{"formula": "PaP2", "sg": "P4/nmm", "xc": "r2SCAN+rVV10", "bulk modulus B0 [GPa]": 133}
{"formula": "BaSrCa2Cl8", "sg": "P2/m", "xc": "r2SCAN+rVV10", "electric field gradient (EFG) Vzz at barium nuclei [×10²¹ V/m²]": 4.43, "EFG asymmetry parameter η at the Ba site": 0.33, "absolute value of eQV_zz/h at the barium nucleus [MHz]": 25.3, "highest nuclear quadrupole resonance frequency of barium [MHz]": 12.9, "electric field gradient (EFG) Vzz at strontium nuclei [×10²¹ V/m²]": 2.70, "EFG asymmetry parameter η at the Sr site": 0.46}
{"formula": "Mn2RhS4", "sg": "C2/m", "xc": "r2SCAN + spin-orbit coupling", "magnetocrystalline anisotropy constant [MJ/m³]": 0.14, "magnetic anisotropy energy (MAE) [meV per magnetic atom]": 0.052}
{"formula": "ReW2", "sg": "No. 12", "xc": "DFT (r2SCAN)", "mean atomic volume [Å3/atom]": 15.6}
{"formula": "ClIPdSe", "sg": "No. 2", "xc": "r2SCAN+rVV10", "electric field gradient (EFG) Vzz at chlorine nuclei [×10²¹ V/m²]": -10.6, "EFG asymmetry parameter η at the Cl site": 0.54, "absolute value of eQV_zz/h at the chlorine nucleus [MHz]": 20.9, "highest nuclear quadrupole resonance frequency of chlorine [MHz]": 10.9}
{"formula": "LuVO3", "sg": "Pnma", "xc": "r2SCAN+U", "remark": "without LO-TO splitting", "highest optical phonon frequency at Γ [cm-1]": 658}
{"formula": "CoNbRuSc", "sg": "No. 216", "case": "Mössbauer hyperfine parameters of 99Ru", "xc": "DFT (r2SCAN)", "Ru isomer shift δ (vs. Ru metal) [mm/s]": 0.22, "Ru quadrupole coupling constant [mm/s]": 0.00}
{"formula": "Hf4In3Mo", "sg": "No. 123", "xc": "DFT (r2SCAN)", "bare conduction-electron plasma energy Ep [eV]": 3.44, "lowest principal unscreened plasma frequency [eV]": 1.44, "lowest plasmon energy [eV]": 13.96, "αs (opaque sample) [%]": 44, "visible light transmission (VLT) through a 10 nm film [%]": 20, "energy width ΔE of the hyperbolic window [eV]": 0.00}
{"formula": "Ag2Ba2F2SeTe", "sg": "No. 99", "case": "+3% (100) biaxial strain, out-of-plane dimension fixed", "xc": "PET-MAD-S 1.6 (machine-learned potential)", "remark": "without LO-TO splitting", "highest optical phonon frequency at Γ [cm-1]": 241}
{"formula": "I8In2U", "sg": "No. 12", "xc": "r2SCAN+rVV10", "energy above the convex hull [meV atom⁻¹]": 86, "cohesive energy per atom [eV atom⁻¹]": 2.84, "ρ [g/cc]": 4.77, "heat of formation with spin-orbit effects included [eV atom⁻¹]": -0.744}
{"formula": "AgAsCl6Rb", "sg": "No. 5", "xc": "SevenNet-l3i5 (machine-learned potential)", "ΔEf [eV atom⁻¹]": -0.91}
{"formula": "C6H4Cl2O2S", "sg": "No. 14", "xc": "r2SCAN + spin-orbit coupling", "energy separation of the spin-split valence bands [meV]": 0.00, "valence-band spin-splitting strength αv [eV Å]": 0.00, "spin splitting of the conduction band [meV]": 0.00, "spin-splitting coefficient α for conduction electrons [eV Å]": 0.00}